Computed values

| Crystal | Space group | System | observed | Method | Remark | Result |
|---|---|---|---|---|---|---|
| NbLa2AsO8 | I-4m2, tetragonal | under biaxial strain of +2% in the (100) plane | - | G0W0+BSE | doubtful | Eb^exc of the direct-exciton ground state 1.045 eV; optical gap (lowest bright exciton) 6.164 eV; n(589 nm) with excitonic effects 1.889 |
| KGeO2H | Cmcm, orthorhombic | - | - | G0W0+BSE | - | Eb^exc of the direct-exciton ground state 3.353 eV; optical gap (lowest bright exciton) 4.138 eV; n(589 nm) with excitonic effects 1.538 |
| ScYNa2S4 | P-3m1, trigonal | - | - | G0W0+BSE | - | Eb^exc of the direct-exciton ground state 0.519 eV; optical gap (lowest bright exciton) 3.625 eV; n(589 nm) with excitonic effects 2.387 |
| La2NOCl | P3m1, trigonal | - | - | HSE06+BSE | doubtful | Eb^exc of the direct-exciton ground state 0.536 eV; n(589 nm) with excitonic effects 2.334 |
| CdB2O4 | I4/m | -2.4% uniaxial strain along [001] | - | G0W0+BSE | - | Eb^exc of the direct-exciton ground state 0.723 eV; n(589 nm) with excitonic effects 1.788 |
| Al2H2FBr3 | P3m1, trigonal | - | - | HSE06+BSE | - | Eb^exc of the direct-exciton ground state 0.693 eV; optical gap (lowest bright exciton) 2.850 eV; n(589 nm) with excitonic effects 2.497 |
| CBrN | Pmmn, orthorhombic | under biaxial strain of +1.6% in the (010) plane | - | HSE06+BSE | - | Eb^exc of the direct-exciton ground state 2.578 eV; optical gap (lowest bright exciton) 3.954 eV; n(589 nm) with excitonic effects 1.753 |
| WBa3O6 | Fm-3m, cubic | P = 5 GPa | - | HSE06+BSE | - | Eb^exc of the direct-exciton ground state 0.892 eV; optical gap (lowest bright exciton) 3.532 eV; n(589 nm) with excitonic effects 2.156 |
| CoFeLa2O6 | R-3, rhombohedral | - | - | HSE06+BSE | doubtful | Eb^exc of the direct-exciton ground state 0.698 eV |
| InZnKCl6 | P312, trigonal | - | - | G0W0+BSE | - | Eb^exc of the direct-exciton ground state 1.258 eV; optical gap (lowest bright exciton) 5.553 eV; n(589 nm) with excitonic effects 1.778 |
| Sn2Cl3Br | Cmcm | - | - | HSE06+BSE | - | Eb^exc of the direct-exciton ground state 0.525 eV; optical gap (lowest bright exciton) 3.108 eV; n(589 nm) with excitonic effects 2.486 |
| NaScS2O8 | C2/m, monoclinic | - | NaScS2O8 (β): refractive index 1.565 (single crystal, at 589 nm, least principal value) | HSE06+BSE | - | Eb^exc of the direct-exciton ground state 1.581 eV; optical gap (lowest bright exciton) 4.717 eV; lowest photon energy hν with α ≥ 10 μm⁻¹ 4.803 eV; reflectance at 589 nm 6.804 %; refractive index at a wavelength of 589 nm 1.706 |
| H5NBr2 | Imm2 | - | - | HSE06+BSE | - | Eb^exc of the direct-exciton ground state 0.950 eV; optical gap (lowest bright exciton) 4.785 eV; n(589 nm) with excitonic effects 1.828 |
| LuFCl2 | C2/c, monoclinic | - | - | HSE06+BSE | doubtful | Eb^exc of the direct-exciton ground state 0.740 eV; n(589 nm) with excitonic effects 1.995 |
| BaTaNbO6 | Cm | - | - | HSE06+BSE | - | Eb^exc of the direct-exciton ground state 1.130 eV; optical gap (lowest bright exciton) 4.411 eV; n(589 nm) with excitonic effects 2.073 |
| HfZnO3 | R-3, rhombohedral | with the lattice vectors of ZnTiO3 | - | HSE06+BSE | - | Eb^exc of the direct-exciton ground state 0.530 eV; n(589 nm) with excitonic effects 2.212 |
| TiAs2O6F2 | P-3, trigonal | - | - | G0W0+BSE | - | Eb^exc of the direct-exciton ground state 1.437 eV; optical gap (lowest bright exciton) 5.288 eV; n(589 nm) with excitonic effects 1.819 |
| GaMoO4F | P4/nmm | at 12 GPa | - | G0W0+BSE | - | Eb^exc of the direct-exciton ground state 1.536 eV; optical gap (lowest bright exciton) 5.153 eV; n(589 nm) with excitonic effects 1.851 |
| TaAg3SSe3 | R3m, rhombohedral | under biaxial strain of -1.5% in the (0001) plane | - | HSE06+BSE | - | Eb^exc of the direct-exciton ground state 0.614 eV; optical gap (lowest bright exciton) 2.521 eV |
| SrHSI | P63mc, hexagonal | - | - | HSE06+BSE | - | Eb^exc of the direct-exciton ground state 0.690 eV; n(589 nm) with excitonic effects 2.097 |
| Cs2BaCl2Br2 | I4/mmm | on the lattice of Cs2PbCl2Br2 | - | HSE06+BSE | - | Eb^exc of the direct-exciton ground state 1.012 eV; optical gap (lowest bright exciton) 4.623 eV; n(589 nm) with excitonic effects 1.792 |
| Si2H7NS | Cc, monoclinic | under biaxial strain of +0.75% in the (001) plane | - | HSE06+BSE | - | Eb^exc of the direct-exciton ground state 0.570 eV; optical gap (lowest bright exciton) 3.503 eV; n(589 nm) with excitonic effects 2.115 |
| Si2CN4 | Aea2 | +1.5% shear strain between [001] and [100] | - | G0W0+BSE | - | Eb^exc of the direct-exciton ground state 1.551 eV; n(589 nm) with excitonic effects 1.850 |
| C4H12I4N2 | P-1 | - | - | G0W0+BSE | - | Eb^exc of the direct-exciton ground state 1.385 eV; optical gap (lowest bright exciton) 3.354 eV |